First-principles data

When AuBe5-type ZrNi<sub>5</sub> is calculated with HSE06 (remark: doubtful: the cells may be in different spin or electronic states, so their differences needn't come from the stated change), the density of states within about 0.2 eV of the Fermi level is 0.288 states/eV per atom. When NbNiGe(010) [Pnma, No. 62] (thickness t = 5.6 Å) is calculated with r2SCAN+rVV10, the density of states within about 0.2 eV of the Fermi level is 0.724 states/eV per atom. We ran OFR2 on Mg7Pb [P-6m2] and found that its density of states within about 0.2 eV of the Fermi level is 0.437 states/eV per atom. When AuCuIn<sub>4</sub> [P4/mmm, No. 123] ((110) biaxial strain, ε = +1%) is calculated with PBEsol, the density of states within about 0.2 eV of the Fermi level is 0.338 states/eV per atom, the energy relative to the unstrained cell is 1.367 meV/atom and the mean in-plane stress, positive in tension is 1.067 GPa.